Simulation summary

Task: estimate the r2SCAN + spin-orbit coupling result for LaP3O9 in Cc.
Answer: spin splitting of the valence band 5 meV and CB spin splitting 1 meV

Task: estimate the r²SCAN result for the cerium vanadium tungsten nitride Ce2VWN6 in P2_1/c, no. 14.
Answer: calculated bandgap 0.00 eV

Q: What does r2SCAN + spin-orbit coupling give for NiRhPd14 in Amm2?
A: The Ni orbital magnetic moment (spin quantization axis along b) is 0.084 μ_B, the Rh orbital magnetic moment (spin quantization axis along b) is 0.088 μ_B, the orbital magnetic moment of nickel with spins along c is 0.077 μ_B and the orbital magnetic moment of rhodium with spins along c is 0.087 μ_B.

Task: estimate the r²SCAN result for CrBON in Pmc21 (at 300 K).
Answer: κ-weighted median phonon group velocity for transport along the most conductive direction 3.8 km/s and median τ of heat-carrying phonons along the κ_max direction 4.7 ps

Q: What does r2SCAN+U shifted to the HSE06 gap give for the zinc iron fluoride ZnFe4F12 in C2/m, no. 12?
A: The RI (long-wavelength limit) is 1.58, the ε_inf is 2.49, the n(589 nm) is 1.60, the long-wavelength birefringence is 0.063, the birefringence value (Δn) at λ = 589 nm is 0.096 and the direct-transition absorption onset at α = 1 × 10⁴ cm⁻¹ is 1.61 eV.

Task: estimate the LDA result for Rb2N3I in P4/mbm, no. 127 (remark: doubtful: it includes the strain energy of another functional's geometry).
Answer: E_form -1.00 eV/atom

Q: What does r²SCAN give for ferric sulfide in C2/m, no. 12?
A: The magnetization M is 1.00 Bohr magnetons per atom.

Q: What does GGA-PBEsol give for Pb2Cd2S3Se in R-3m, no. 166?
A: The lowest ω_opt(Γ) (< 0 if imaginary) is 47.46 1/cm.

Q: What does GGA-PBEsol give for Cs2NaBiBr6 in Fm-3m?
A: The mass density is 4.419 g/cm³, the average nearest-neighbor distance ⟨dNN⟩ is 3.069 Å, the cell parameter a is 11.37 Å and the mean distance between the bismuth site and the 6 closest atoms is 2.828 Å.

Task: estimate the r²SCAN result for the hafnium iridium nickel silicide HfIrNiSi2 in Cccm, no. 66 (constrained to the HfCoNiSi2 lattice).
Answer: average nearest-neighbor distance ⟨dNN⟩ 2.340 Å and mean distance between the iridium site and the 4 closest atoms 2.316 Å

Task: estimate the r²SCAN result for Rb2DyP5O15 in Cc.
Answer: shear modulus 29 GPa and Young's modulus E 76 GPa

Q: What does r²SCAN give for ZrMnAs2 in P4/nmm?
A: The Zr local moment is -0.05 μ_B and the Mn local moment is 3.47 μ_B.

Q: What does r²SCAN give for La2AlGe2 in C2/m?
A: The average volume per atom is 25.5 Å^3/atom.

Q: What does r2SCAN+U give for vanadyl selenite in P2_1/c, no. 14?
A: The average volume per atom is 12.9 Å^3/atom.

Q: What does GGA-PBEsol give for hexagonal Gd2O2S in P-3m1 (+0.75% biaxial strain in the (11-20) plane)?
A: The out-of-plane strain normal to (11-20) is -0.621 %.

Task: estimate the r²SCAN result for the Y-Co-Pd compound Y4CoPd3 in Pmm2, no. 25.
Answer: elastic constant C44 36.9 GPa, elastic constant C55 26.2 GPa and elastic constant C66 37.5 GPa

Q: What does r²SCAN give for the cesium potassium manganese sulfide CsK2MnS4 in I-42m, no. 121?
A: The highest spin moment of any atom is 2.023 μ_B.

Task: estimate the r²SCAN result for the Li-Sn compound Li7Sn in P-1, no. 2.
Answer: elastic-constant Debye temperature TD 291.8 K

Q: What does r²SCAN give for the Ca-Tl-Pb compound Ca4TlPb3 in P4/mmm, no. 123?
A: The metric chroma (C*) is 27, the b* is 27, the smallest principal plasma frequency ħω_p is 6.13 eV, the principal plasma energy ratio ħω_p,mid/ħω_p,max is 1, the −ε1/ε2 at 800 nm is 2.66 and the 800 nm reflectivity contrast between light polarizations is 0 points.

Q: What does HSE06 give for the potassium mercury uranium chloride KHg2UCl6 in Fm-3m, no. 225?
A: The calculated bandgap is 1.81 eV.

Task: estimate the r2SCAN+rVV10 result for C2H2CuN3 in P-1, no. 2.
Answer: elastic constant C11 36.0 GPa, elastic constant C12 36.3 GPa, elastic constant C13 41.9 GPa, elastic constant C22 62.5 GPa, elastic constant C23 62.9 GPa and elastic constant C33 110 GPa

Q: What does r²SCAN give for the hafnium tantalum aluminum carbide Hf4Ta2AlC5 in P-3m1, no. 164?
A: The magnetization M is 0.00 Bohr magnetons per atom.

Task: estimate the r²SCAN result for Y12Co6Bi in Im-3.
Answer: Y 4d PDOS at EF (states/eV/Y atom) 0.52, Co 3d PDOS at EF (states/eV/Co atom) 0.35, Bi 6s PDOS at EF (states/eV/Bi atom) 0.007 and Bi 6p PDOS at EF (states/eV/Bi atom) 0.097

Q: What does r2SCAN+rVV10 give for Pm-3m ScAl3(110) on Imma Zn2SnO4(001) [spinel (100)]?
A: The minimum distance across the interface d_min is 1.84 Å and the interface dipole potential step ΔV is -0.21 eV.

Task: estimate the r2SCAN+rVV10 result for Pb(111) on BaO-ended BaTiO3(001) (cubic perovskite structure) (remark: this method failed a lab check: a work of adhesion's change between two substrates).
Answer: interfacial work of separation 0.41 J m⁻², work of adhesion Wad (at most 2γ_metal) 0.41 J m⁻² and equilibrium contact angle 97 deg

Q: What does r²SCAN give for Mg6Pt2In in Immm?
A: The average QTAIM charge of Mg is 1.45 e, the average QTAIM charge of Pt is -3.25 e and the average QTAIM charge of In is -2.19 e.

Task: estimate the r²SCAN result for Ni3Cu2Si2 in R-3m.
Answer: ε2 at 3 eV excluding the intraband (Drude) term 9.1 and ε2 at 5 eV excluding the intraband (Drude) term 8.7

Task: estimate the r²SCAN result for the Sc-Ti-Ir compound ScTi2Ir2 in Cmcm, no. 63.
Answer: Sc-site Vzz -1.64 ×10²¹ V/m², Sc quadrupolar asymmetry parameter ηQ 0.20, magnitude of the Sc quadrupole coupling constant 8.71 MHz and frequency of the uppermost Sc NQR line 1.86 MHz

Task: estimate the r²SCAN result for the Sc-Mg-Ir compound ScMgIr4 in F-43m, no. 216.
Answer: bulk elastic modulus 224 GPa

Task: estimate the r²SCAN result for a self-trapped electron in HfZrO4 in P-4m2.
Answer: EST 0.44 eV, level position below the CBM 1.43 eV, lattice distortion energy 0.99 eV and hopping energy barrier E_hop 0.10 eV

Task: estimate the r²SCAN result for the uranium aluminum silicide U4Al7Si5 in I4/mmm, no. 139.
Answer: optical reflectivity R at 450 nm 54 %, optical reflectivity R at 550 nm 54 %, optical reflectivity R at 633 nm 59 % and optical reflectivity R at 650 nm 60 %

Q: What does r²SCAN give for the Mn-Pd-Pt compound Mn4Pd4Pt5 in I4/m, no. 87?
A: The dNN(Mn–Pt) is 2.70 Å and the dNN(Mn–Pd) is 2.71 Å.